Computed values

formula  space group  case  method  remark  result
fergusonite yttrium niobate  -  Cl substitutional on O (Cl$_{O}$), on the 8f position with (x, y, z) = (0.16, 0.29, 0.66)  hybrid DFT (HSE06)  further charges may be stable  E(+1/0) - E$_{VBM}$ 3.88 eV; E$_{CBM}$ - E(+1/0) 1.36 eV; E(0/−1) - E$_{VBM}$ 3.99 eV; E$_{CBM}$ - E(0/−1) 1.25 eV
YScO$_4$  Cm, no. 8  F substitutional on O (F$_{O}$), 2a position with (x, y, z) = (0.59, 0, 0.76)  r²SCAN with HSE06 band edges  -  E(+1/0) - E$_{VBM}$ 1.83 eV; E$_{CBM}$ - E(+1/0) 3.62 eV; E(0/−1) - E$_{VBM}$ 1.98 eV; E$_{CBM}$ - E(0/−1) 3.47 eV
Ga$_2$Cu$_2$Te$_3$S  C2, no. 5  H interstitial (H$_{i}$)  r²SCAN+rVV10 with HSE06 band edges  -  E(+1/−1) - E$_{VBM}$ 0.70 eV; E$_{CBM}$ - E(+1/−1) 0.77 eV
IGZO  P2/m, no. 10  Mg substitutional on Zn neighboring an O vacancy (Mg$_{Zn}$–V$_{O}$), compositionally ordered alloy  hybrid DFT (HSE06)  -  E(+2/0) - E$_{VBM}$ 2.55 eV; E$_{CBM}$ - E(+2/0) 0.44 eV